Task: estimate the r2SCAN shifted to the HSE06 gap result for B2 Ga2 O7 Rb2 [P2_1/c].
Answer: refractive index extrapolated to infinite wavelength 1.58, optical dielectric constant 2.51, index of refraction at 589 nm 1.60, long-wavelength birefringence 0.016, birefringence value (Δn) at λ = 589 nm 0.016 and reciprocal dispersive power 62

Task: estimate the r2SCAN+rVV10 shifted to the HSE06 gap result for cadmium tin sulfide (CdSn2S3) [Imm2].
Answer: refractive index extrapolated to infinite wavelength 3.14, optical dielectric constant 9.83, index of refraction at 589 nm 3.73, long-wavelength birefringence 0.058, birefringence value (Δn) at λ = 589 nm 0.332 and direct optical absorption onset E_onset at 1 μm⁻¹ 1.41 eV